Formula; Space group; Functional; Result
CaLaLuHfO6; No. 7; r2SCAN meta-GGA; unit cell volume (20 atoms) 274.0 Å³
Mn2Pd5Cu; I4/mmm; r2SCAN meta-GGA; unit cell volume (16 atoms) 230.9 Å³
Sc7Ga3N2; No. 65; r2SCAN meta-GGA; unit cell volume (24 atoms) 412.8 Å³
Hf4Pd4BiSb3; No. 42; HSE06+D3(BJ); "unit cell volume 1016 Å³; number of atoms in the cell 48; volume per atom 21.16 Å³"
CsV3O6(SeO3)2; No. 173; r²SCAN+U; "unit cell volume 515.5 Å³; number of atoms in the cell 36; volume per atom 14.32 Å³"
LiMgBN2; No. 129; HSE06+D3; unit cell volume (10 atoms) 128.4 Å³
rock-salt CdS; Fm-3m; DFT (PBEsol); unit cell volume (8 atoms) 157.2 Å³
Hf2Ti2O; No. 123; AM05; "unit cell volume 78.09 Å³; number of atoms in the cell 5; volume per atom 15.62 Å³"
RbHfOF3; No. 164; HSE06 hybrid DFT; "unit cell volume (Z = 2) 177.7 Å³; volume per atom 14.81 Å³"
Ti5Fe4Rh; No. 123; TM; "unit cell volume 130.4 Å³; number of formula units Z 1"
KNaMnCl6; P312; DFT (PBEsol); unit cell volume (9 atoms) 250.8 Å³
Hf3Zr3CoAlIn; No. 174; DFT (PBEsol); unit cell volume (Z = 1) 178.0 Å³
Ti4CuAg; No. 123; r2SCAN meta-GGA; unit cell volume (6 atoms) 96.82 Å³
RuBe4Si; No. 216; r2SCAN meta-GGA; unit cell volume (24 atoms) 214.8 Å³
V4CrFe; No. 123; PET-OMAD-S (machine-learned potential); "unit cell volume 72.05 Å³; number of atoms in the cell 6"
GaCuO2; C2/m; vdW-DF-cx; unit cell volume (Z = 2) 89.45 Å³